Calculated properties

Compound, Space group, Functional, Result
Os3PaB, "Pm-3m, No. 221", r2SCAN, unit-cell volume 74.50 Å³; number of formula units Z 1
MgO, -, LAK, volume of the unit cell 74.16 Å³; number of atoms in the cell 8
MoHf2C3, "P-3m1, No. 164", r2SCAN, volume of the unit cell 70.02 Å³; number of formula units Z 1
B4P2AsSb, Pmm2, PBEsol, volume of the unit cell (8 atoms) 107.9 Å³
Pb3Sr, "Pm-3m, No. 221", HSE06, unit cell volume (Z = 1) 124.8 Å³
BiTeCl, "Pnma, No. 62", r²SCAN+rVV10, cell volume V (12 atoms) 356.2 Å³
Zr3SeS, "Cmcm, No. 63", PBEsol, unit cell volume (20 atoms) 395.4 Å³
PtCuAl2, Cmme, r2SCAN, unit-cell volume (16 atoms) 219.9 Å³
BaGa3Sn2, P-3m1, PBEsol, conventional cell volume 149.2 Å³; number of formula units Z 1
cubic BaTiO3, Pm-3m, PBEsol, unit cell volume 62.67 Å³; number of atoms in the cell 5
AlGa2As3, "I-4m2, No. 119", PBE, unit cell volume (12 atoms) 284.4 Å³
Zr4Si3Ge5, "Cm, No. 8", r²SCAN+SOC, unit-cell volume 424.5 Å³; number of formula units Z 2; volume per atom 17.69 Å³